compound	symmetry	theory	result
B20 rhodium germanide	-	PET-OMAD-S (machine-learned potential)	cell volume V 113.3 Å³; number of formula units Z 4; volume per atom 14.17 Å³
Al2 Lu1 Zn2	Cmmm	r²SCAN	unit cell volume (20 atoms) 341.4 Å³
Au1 Bi1 S2	P2_1/m	r2SCAN+rVV10	unit cell volume (Z = 2) 225.8 Å³
zinc-blende AlAs	F-43m	GFN1-xTB (tight binding)	volume of the conventional unit cell (Z = 4) 173.4 Å³; volume per atom 21.68 Å³
KCl (potassium chloride)	-	PBE+D3+SOC	unit cell volume (Z = 4) 261.2 Å³; volume per atom 32.65 Å³
cubic potassium hexafluorosilicate	Fm-3m	PET-OMat-S (machine-learned potential)	unit cell volume (36 atoms) 563.2 Å³; volume per atom 15.64 Å³
MnFe2As3	Cmc21	r²SCAN	unit cell volume 360.0 Å³; number of atoms in the cell 24; volume per atom 15.00 Å³
Ni1 Si8 Ti7	Pm	MACE-MPA-0 (machine-learned potential)	unit cell volume 231.0 Å³; number of atoms in the cell 16
Cu1 Hf1 Se3 Tl1	Cmcm	GGA-PBE	cell volume 586.3 Å³; number of atoms in the cell 24
alpha-titanium	-	GGA-PBE	unit-cell volume 34.59 Å³; number of atoms in the cell 2; volume per atom 17.30 Å³
Ba2 Lu2 O5	P4/mmm	r²SCAN	cell volume 154.5 Å³; number of formula units Z 1
KAg11V4O16	Pbca	GGA-PBE	volume of the unit cell 1947 Å³; number of formula units Z 4
As2 Ba1 Co1 Cu1	F222	GGA-PBE	unit cell volume (20 atoms) 417.9 Å³; volume per atom 20.89 Å³
Y2TiSb4F30	C2/m	r²SCAN	unit cell volume 1074 Å³; number of formula units Z 2
Cd3 Hg1 S2 Te2	P3m1	HSE12s	unit cell volume 241.6 Å³; number of formula units Z 1
Rb2LiScF6	Fm-3m	PET-MAD-S 1.6 (machine-learned potential)	cell volume V 573.7 Å³; number of formula units Z 4; volume per atom 14.34 Å³